Computed values

Crystal, Space group, Case, Functional, E_vac − E_CBM [eV]
Hf2 S9 Se1 Sn3, "Cm, #8", "ultrathin sheet, 1L", HSEsol, 5.2
NaLi2AgI4, I-42m, "(100) surface, 9.9 Å film", PBEsol, 3.5
potassium scandium double molybdate, "P-3m1, #164", "(10-10) face, top layer O (out of MoO2), then MoO (out of MoO2) and 2 O, from the bulk band edges", r2SCAN, 5.3
B2 Fe1 Mn1 O6, "P-1, #2", "(11-1) face, top layer 2 O, then MnFeB2O2, from the bulk band edges", HSE06, 5.6
lithium calcium osmium oxide (LiCa3OsO6), "R-3c, #167", "(01-12) face, top layer half a plane of LiCa, then O, from the bulk band edges", HSE06, 0.9
half-Heusler HfPdSn, F-43m, "(100) surface, ending in Pd over HfSn, from the bulk band edges", HSE06, 3.7
C12H8Hg2I4N6, "P-1, #2", "(111) face, top layer 2 H, then H, C2N2 (out of C2N2I) and CN, from the bulk band edges", r2SCAN+rVV10, 4.6
barium nickel vanadate, "R-3, #148", "(01-12) face, top layer O, then Ni, from the bulk band edges", r2SCAN+U, 3.7
C1 Hf2 N4, "P-3m1, #164", "(10-11) face, slab thickness = 8.5 Å", HSE06, 2.3
Mg3Fe2O7, Cmc21, "(100) surface, ending in O over Mg, from the bulk band edges", HSE06, 4.4
SiGe, P4122, "(001) surface, 9.7 Å film, hydrogen-capped", LDA, 3.6
lanthanum copper oxide (LaCuO3), "Ama2, #40", "(010) face, slab thickness = 6.3 Å", HSE06, 3.6
wurtz-stannite AgCd2GaS4, -, "(100) face, top layer AgGaS2, then S, from the bulk band edges", HSE06, 4.4
Ca5 Fe1 O18 Si6, "P-1, #2", "(001) face, top layer Si, then 2 O, from the bulk band edges", HSE06, 1.8
Hg2(H4TeO6)(H6TeO6)·2H2O, P-1, "(010) surface, ending in O over H (out of HO), H, O (out of HO), O, H (out of HO), H2Te, O (out of HO) and O, from the bulk band edges", r2SCAN+rVV10, 3.1
ordered Mg0.2Hg0.8Se, "I-4m2, #119", "(100) face, slab thickness = 8.7 Å", AM05, 4.3